DFT results

- Ag5B2F12 (P-1, triclinic): r2SCAN shifted to the HSE06 gap calculated onset energy in excess of the band gap Eg 0.03 eV, direct absorption onset at α = 10 μm⁻¹ 2.23 eV, absorption coefficient at 589 nm from direct transitions 0.00 per μm, theoretical maximum power conversion efficiency of a 0.5 μm thick solar cell from direct absorption 17.0 %
- SmBiNi2O6 (R3): r2SCAN+U shifted to the HSE06 gap (remark: 4f levels left out) calculated onset energy in excess of the band gap Eg 0.37 eV, direct absorption onset at α = 10 μm⁻¹ 2.87 eV, absorption coefficient at 589 nm from direct transitions 0.00 per μm, theoretical maximum power conversion efficiency of a 0.5 μm thick solar cell from direct absorption 13.0 %
- K2SnAs2Se6 (P-3): r2SCAN+rVV10 shifted to the HSE06 gap calculated onset energy in excess of the band gap Eg 0.35 eV, direct absorption onset at α = 10 μm⁻¹ 1.81 eV, absorption coefficient at 589 nm from direct transitions 8.2 per μm, theoretical maximum power conversion efficiency of a 0.5 μm thick solar cell from direct absorption 22.2 %
- CrLi4O6Sn (C2, monoclinic): r2SCAN+U shifted to the HSE06 gap calculated onset energy in excess of the band gap Eg 0.11 eV, direct absorption onset at α = 10 μm⁻¹ 3.05 eV, absorption coefficient at 589 nm from direct transitions 0.00 per μm, theoretical maximum power conversion efficiency of a 0.5 μm thick solar cell from direct absorption 8.5 %
- BrCl6Ir (C2/c, monoclinic): r2SCAN+rVV10 shifted to the HSE06 gap calculated onset energy in excess of the band gap Eg 0.07 eV, direct absorption onset at α = 10 μm⁻¹ 0.95 eV, absorption coefficient at 589 nm from direct transitions 29 per μm, theoretical maximum power conversion efficiency of a 0.5 μm thick solar cell from direct absorption 28.0 %
- inverse weberite MnFeF5·2H2O: r2SCAN+U shifted to the HSE06 gap calculated onset energy in excess of the band gap Eg 0.09 eV, direct absorption onset at α = 10 μm⁻¹ 2.79 eV, absorption coefficient at 589 nm from direct transitions 0.00 per μm, theoretical maximum power conversion efficiency of a 0.5 μm thick solar cell from direct absorption 8.6 %
- Be2Cl8CsMn (P-1, triclinic): r2SCAN+U+rVV10 shifted to the HSE06 gap calculated onset energy in excess of the band gap Eg 0.19 eV, direct absorption onset at α = 10 μm⁻¹ 1.49 eV, absorption coefficient at 589 nm from direct transitions 8.2 per μm, theoretical maximum power conversion efficiency of a 0.5 μm thick solar cell from direct absorption 27.2 %
- O12P3VZr (R3c, rhombohedral): r2SCAN shifted to the HSE06 gap calculated onset energy in excess of the band gap Eg 0.03 eV, direct absorption onset at α = 10 μm⁻¹ 2.88 eV, absorption coefficient at 589 nm from direct transitions 0.00 per μm, theoretical maximum power conversion efficiency of a 0.5 μm thick solar cell from direct absorption 9.6 %
- As4CdGa4Se (R3m, rhombohedral): r2SCAN shifted to the HSE06 gap calculated onset energy in excess of the band gap Eg 0.11 eV, direct absorption onset at α = 10 μm⁻¹ 2.46 eV, absorption coefficient at 589 nm from direct transitions 6.1 per μm, theoretical maximum power conversion efficiency of a 0.5 μm thick solar cell from direct absorption 29.4 %
- GaLi4S8Sc3 (R-3m, rhombohedral): r2SCAN shifted to the HSE06 gap calculated onset energy in excess of the band gap Eg 0.09 eV, direct absorption onset at α = 10 μm⁻¹ 3.14 eV, absorption coefficient at 589 nm from direct transitions 1.6 per μm, theoretical maximum power conversion efficiency of a 0.5 μm thick solar cell from direct absorption 22.3 %
- At2SiSm2 (R-3m, rhombohedral): r2SCAN+rVV10 shifted to the HSE06 gap (remark: 4f levels left out) calculated onset energy in excess of the band gap Eg 0.34 eV, direct absorption onset at α = 10 μm⁻¹ 0.73 eV, absorption coefficient at 589 nm from direct transitions 29 per μm, theoretical maximum power conversion efficiency of a 0.5 μm thick solar cell from direct absorption 5.4 %
- BaHPSr (Amm2, orthorhombic): r2SCAN+rVV10 shifted to the HSE06 gap calculated onset energy in excess of the band gap Eg 0.09 eV, direct absorption onset at α = 10 μm⁻¹ 2.51 eV, absorption coefficient at 589 nm from direct transitions 1.6 per μm, theoretical maximum power conversion efficiency of a 0.5 μm thick solar cell from direct absorption 22.3 %